Simulation summary

Nb2Mo in P4/mmm by r²SCAN+SOC -> unit cell volume (6 atoms) 102.6 Å³, volume per atom 17.10 Å³
Pd2Si in Pnma by SevenNet-0 (machine-learned potential) -> unit cell volume (Z = 4) 174.7 Å³
MnHfO3 in R3c by DFT (PBE) -> unit cell volume (hexagonal axes) 363.3 Å³, number of atoms in the cell 30, volume per atom 12.11 Å³
VOCl in P2/c by rev-vdW-DF2 -> unit cell volume (6 atoms) 92.51 Å³